We ran r2SCAN on cubic Ir4InSb12 (Im-3) and found that its intraband plasma frequency is 2.25 eV, its vF,rms is 3.65 ×10⁵ m/s and its figure of merit ρ0λ is 37.2 ×10⁻¹⁶ Ω m². We ran r2SCAN+rVV10 on orthorhombic CsCuNpSe3 (Cmcm) and found that its n(Cs 5p) per atom summed over filled states is 6.0, its Cs 5p-band center vs. VBM (occupied states) is -8.21 eV, its n(Cu 3d) per atom summed over filled states is 9.7, its Cu 3d-band center vs. VBM (occupied states) is -1.76 eV, its n(Np 6d) per atom summed over filled states is 2.4 and its n(Np 5f) per atom summed over filled states is 4.0.